First-principles data

tetragonal CsKH2Cl4 (I422, No. 97)
functional: r²SCAN
softest optical mode frequency at q = 0 (negative if unstable): 34.90 1/cm

rhombohedral Ta7Mo (R-3m, No. 166)
functional: PBEsol
softest optical mode frequency at q = 0 (negative if unstable): 77.86 1/cm

Hf4CN3 (I4/mmm)
functional: PET-OMat-S (machine-learned potential)
softest optical mode frequency at q = 0 (negative if unstable): 116.5 1/cm

cubic NbCoPb (F-43m, No. 216), cell parameters taken from NbIrPb
functional: PET-OMat-S (machine-learned potential)
softest optical mode frequency at q = 0 (negative if unstable): 132.2 1/cm

monoclinic Ag2Cu7 (C2/m, No. 12)
functional: PBEsol
softest optical mode frequency at q = 0 (negative if unstable): 79.36 1/cm

Zr3SiC (Pm-3m)
functional: SevenNet-l3i5 (machine-learned potential)
softest optical mode frequency at q = 0 (negative if unstable): -38.86 1/cm

tetragonal Cs2CaCl4 (I4/mmm, No. 139)
functional: PBEsol
softest optical mode frequency at q = 0 (negative if unstable): 35.61 1/cm

rhombohedral In7PAs6 (R3m, No. 160), [11-20] axis strained by +2%, remaining dimensions unchanged
functional: r²SCAN
softest optical mode frequency at q = 0 (negative if unstable): 26.09 1/cm

cubic Pd3In (Pm-3m, No. 221)
functional: PBEsol
softest optical mode frequency at q = 0 (negative if unstable): 125.3 1/cm

tetragonal Ti3Ir2Pt (P4/mmm, No. 123), ε_biax = +2.4% in the (001) plane, all other strains zero
functional: PET-OMAD-S (machine-learned potential)
softest optical mode frequency at q = 0 (negative if unstable): 53.00 1/cm

GdKO2 (R-3m)
functional: r²SCAN
softest optical mode frequency at q = 0 (negative if unstable): -98.88 1/cm

tetragonal Ga4SnSb2Te (I-42m, No. 121), at p = 8 GPa
functional: r²SCAN
softest optical mode frequency at q = 0 (negative if unstable): 36.58 1/cm

CaPd2PSi (I4mm)
functional: MACE-MPA-0 (machine-learned potential)
softest optical mode frequency at q = 0 (negative if unstable): 80.09 1/cm

tetragonal Cr3Ru (P4/mmm, No. 123)
functional: PBEsol
softest optical mode frequency at q = 0 (negative if unstable): 159.8 1/cm

cubic Pt4AlGa3Ge4 (P-43m, No. 215), [001] axis strained by +2%, remaining dimensions unchanged
functional: PBEsol
softest optical mode frequency at q = 0 (negative if unstable): 80.32 1/cm

orthorhombic Al2InGaNSb3 (Amm2, No. 38)
functional: r²SCAN
softest optical mode frequency at q = 0 (negative if unstable): -232.3 1/cm